We ran PET-OMat-S (machine-learned potential) on Ti2PtAl3 (Cmmm) and found that its cell volume is 186.8 Å³ and its number of formula units Z is 2.